First-principles data

r²SCAN gives Na6MgO4 (P63mc) a magnetic moment of 0.00 μB/atom.
r²SCAN gives cubic Zn14Ni8Lu7 (Fm-3m) a magnetic moment of 0.00 μB/atom.
r²SCAN predicts that cubic InAuY2 (Fm-3m) has a magnetic moment of 0.00 μB/atom.
r2SCAN+U gives monoclinic VUAgO6 (P21/c) a magnetic moment of 0.00 μB/atom.
r²SCAN predicts that TiCrAs2 (P-3m1) has a magnetic moment of 0.00 μB/atom.
HSEsol gives trigonal CdBaS2 (P3121) a magnetic moment of 0.00 μB/atom.
r²SCAN gives orthorhombic HgPd (Imma) a magnetic moment of 0.00 μB/atom.
r²SCAN gives Cs3OF (R-3) a magnetic moment of 0.00 μB/atom.
GGA-PBE predicts that cubic InAu4Dy (F-43m) (remark: 4f moments left out) has a magnetic moment of 0.00 μB/atom.
r²SCAN predicts that UCo3B2 (P6/mmm) has a magnetic moment of 0.27 μB/atom.
r²SCAN gives La2SbAs (R-3m) a magnetic moment of 0.00 μB/atom.
r2SCAN+U predicts that ScWO4 (Pnc2) has a magnetic moment of 0.00 μB/atom.
r²SCAN predicts that monoclinic PtNi2P6 (P21) has a magnetic moment of 0.00 μB/atom.
r²SCAN predicts that Ti4Ru5Sb2 (P-3m1) has a magnetic moment of 0.00 μB/atom.
r2SCAN+U gives monoclinic Fe2Ba3O8 (C2/m) a magnetic moment of 0.00 μB/atom.
r2SCAN+D4 gives monoclinic SbPO4 (P21/m) a magnetic moment of 0.00 μB/atom.